Simulation summary

Li₂MgSiS₄ (Pmn2₁, orthorhombic); DFT-HSE06; calculated VBM–CBM gap: 4.49 eV
KLiGa₂Br₈ (R-3, rhombohedral); DFT-HSE06; calculated VBM–CBM gap: 4.76 eV
33R-SiC, pressurized to 12 GPa; DFT-HSE06; calculated VBM–CBM gap: 2.92 eV; vs experiment: SiC (33R, R3m) at ambient pressure: band gap 3.0 eV
Fe3(P2O7)2 (P21/c); DFT-HSE06; calculated VBM–CBM gap: 1.51 eV
RhPd₆Au (P4/mmm, tetragonal); DFT-r2SCAN; calculated VBM–CBM gap: 0.00 eV
Bi₂O₂.₈₃₃S₀.₁₆₇ (P2₁/c, monoclinic), statistically disordered mixed crystal; DFT-HSE06; calculated VBM–CBM gap: 3.17 eV
C14H15BrN2O (P21); DFT-HSE06; calculated VBM–CBM gap: 5.04 eV
Rb₂Si₃O₇ (P6₃/mmc, hexagonal); DFT-HSE06; calculated VBM–CBM gap: 6.56 eV